{"formula": "CaTiSiO5", "sg": "#15", "xc": "r2SCAN, at 300 K with vibrations", "cell volume [Å³]": 371.8, "number of formula units Z": 4}